Simulation summary

Q: What does r2SCAN give for LaNiSn (C2/m)?
A: The volume per atom is 23.4 Å³/atom.

Q: What does PBE give for C2Si (P3m1, #156) (-3.6% isotropic strain within the (0001) plane)?
A: The volume per atom is 8.4 Å³/atom.

Task: estimate the PBE result for rock-salt TiN (P = 10 GPa).
Answer: near-Fermi-level density of states (DOS, window half-width ≈ 0.2 eV) 0.408 states/eV per atom and mean Fermi speed 7.228 10⁵ m/s

Q: What does LDA give for Hf4CN2 (I4/mmm, #139)?
A: The near-Fermi-level density of states (DOS, window half-width ≈ 0.4 eV) is 0.419 states/eV per atom.

Task: estimate the HSEsol result for K2MoCl4 (P4/mmm, #123).
Answer: computed electronic band gap 3.06 eV

Q: What does MACE-MPA-0 (machine-learned potential) give for the (100) surface plane of HfTiGe2Si2 (C2, #5) (film thickness 8.7 Å)?
A: The surface energy σ is 1.45 J/m^2.

Task: estimate the G0W0@r²SCAN result for CrSCl (Pmmn, #59) (start: r²SCAN).
Answer: r2SCAN+G0W0 band gap 1.91 eV, spin-conserving Eg^dir (G0W0/r²SCAN) 2.00 eV, CBM spin splitting (G0W0, r²SCAN starting point) 0.92 eV and quasiparticle spin splitting of the VB edge in r²SCAN-based G_0W_0 0.56 eV

Task: estimate the r²SCAN+rVV10 result for LaNiN (P42/mmc).
Answer: magnetization M 0.00 μ_B/atom